B$_2$AsN (P$\bar{4}$m2, No. 115) by r2SCAN → enthalpy of mixing ΔH$_{mix}$ from the F$\bar{4}$3m end members BN and BAs 762.3 meV atom⁻¹